Calculated properties

Within r²SCAN, CaCo2P2 [I4/mmm] is found to have a constant-volume heat capacity at 50 K of 13.5 J/(mol K), a constant-volume heat capacity at 100 K of 51.0 J/(mol K), a constant-volume heat capacity at 200 K of 94.5 J/(mol K), a constant-volume heat capacity at 298 K of 109.5 J/(mol K), a constant-volume heat capacity at 600 K of 120.5 J/(mol K) and a constant-volume heat capacity at 1000 K of 123.0 J/(mol K).

LaCo2Al3 [Cmcm] was studied in r²SCAN, where its energy above the ground-state hull equals 56 meV per atom, its cohesive energy of the solid equals 4.48 eV/atom, its total DOS at the Fermi energy equals 0.35 per eV per atom, its bare electronic specific heat coefficient γ equals 4.92 mJ/(mol K²) and its calculated density equals 5.50 g cm⁻³.